DFT results

ScSbSeTe2 (Imm2)
functional: MACE-MPA-0 (machine-learned potential)
unit cell volume: 579.8 Å³
number of atoms in the cell: 20

SiSe2 (C2)
functional: HSE06 hybrid DFT
unit cell volume: 792.2 Å³
number of formula units Z: 8

Ti2WHfO8 (Imm2, No. 44)
functional: DFT (PBEsol)
volume of the unit cell (Z = 2): 267.0 Å³

AlMnZr (P63/mmc, No. 194)
functional: r2SCAN meta-GGA
conventional cell volume: 107.1 Å³
number of formula units Z: 2
volume per atom: 17.85 Å³

skutterudite Rh2Ge3Se3
functional: r2SCAN meta-GGA
unit cell volume (hexagonal axes, 96 atoms): 1901 Å³

Cd4S3Te (P3m1)
functional: Stillinger-Weber (force field)
cell volume: 215.0 Å³
number of formula units Z: 1

Zn4LaSi3 (P4/mmm, No. 123)
functional: r2SCAN meta-GGA
cell volume (8 atoms): 143.1 Å³

In2Ti5As (Fmmm, No. 69)
functional: DFT (PBEsol)
unit-cell volume: 537.3 Å³
number of formula units Z: 4

antiperovskite PbSr3O (Pm-3m, No. 221)
functional: DFT (PBEsol)
volume of the conventional unit cell (Z = 1): 134.5 Å³

AlAu (I4/mcm, No. 140)
functional: EAM (force field)
conventional cell volume: 401.9 Å³
number of atoms in the cell: 16

Al3InSb4 (P1, No. 1)
functional: PET-OMat-S (machine-learned potential)
volume of the conventional unit cell: 253.4 Å³
number of formula units Z: 1

Hf3Ag4 (I4/mmm)
functional: r2SCAN meta-GGA
conventional cell volume: 264.9 Å³
number of atoms in the cell: 14

Sc2InLaO6 (R32, No. 155)
functional: DFT (PBEsol)
volume of the unit cell (hexagonal axes): 380.7 Å³
number of formula units Z: 3

Mo2Ta6Ti (C2/m, No. 12)
functional: r2SCAN meta-GGA
unit-cell volume (18 atoms): 312.5 Å³
volume per atom: 17.36 Å³

B20 OsSi
functional: AM05
unit cell volume: 106.1 Å³
number of formula units Z: 4

Hf3N (P2/m, No. 10)
functional: r2SCAN meta-GGA
cell volume V (80 atoms): 1361 Å³

BiTi7 (I4/mmm, No. 139)
functional: r2SCAN meta-GGA
unit cell volume (16 atoms): 290.4 Å³
volume per atom: 18.15 Å³

La2AsSe (P4/mmm)
functional: AM05
unit cell volume: 113.0 Å³
number of formula units Z: 1
volume per atom: 28.25 Å³

Y2Rh3Si5 (C2/c)
functional: r2SCAN meta-GGA
conventional cell volume: 650.4 Å³
number of formula units Z: 4

Al4NiCeGe2 (R-3m, No. 166)
functional: r2SCAN meta-GGA
volume of the conventional unit cell (hexagonal axes): 459.8 Å³
number of atoms in the cell: 24

YSm2Rb3Te6 (C2/m, No. 12)
functional: r2SCAN+rVV10
conventional cell volume (Z = 2): 901.4 Å³

Zr2SnCGe2 (P3m1, No. 156)
functional: DFT (PBEsol)
volume of the conventional unit cell (Z = 2): 271.8 Å³
volume per atom: 22.65 Å³

Sb2SSe2 (C2/m, No. 12)
functional: DFT-LDA
unit cell volume (Z = 4): 504.2 Å³

NiSi2 (Fm-3m, No. 225)
functional: DFT-LDA
unit-cell volume (12 atoms): 153.2 Å³

WHfS4 (Cmm2)
functional: rev-vdW-DF2
volume of the conventional unit cell (Z = 2): 238.2 Å³

CoPt2Fe (P4/mmm, No. 123)
functional: PET-OMat-S (machine-learned potential)
volume of the unit cell (Z = 1): 52.39 Å³

AlCr4CuSe8 (F-43m, No. 216)
functional: PET-OMat-S (machine-learned potential)
unit cell volume (Z = 4): 1166 Å³

Bi3Ag4Ca4Sb (Pm, No. 6)
functional: SevenNet-l3i5 (machine-learned potential)
unit-cell volume (12 atoms): 322.1 Å³

BiGaOs2Hf3 (I4/mmm, No. 139)
functional: r2SCAN meta-GGA
volume of the conventional unit cell (28 atoms): 554.1 Å³

Zn5CdO6 (P3m1, No. 156)
functional: MACE-MPA-0 (machine-learned potential)
volume of the unit cell: 157.2 Å³
number of atoms in the cell: 12

AlNbNi2 (Fm-3m, No. 225)
functional: DFT (PBEsol)
unit cell volume: 208.3 Å³
number of atoms in the cell: 16

NbRu2Al (Fm-3m)
functional: AM05+SOC
volume of the unit cell (Z = 4): 228.9 Å³
volume per atom: 14.30 Å³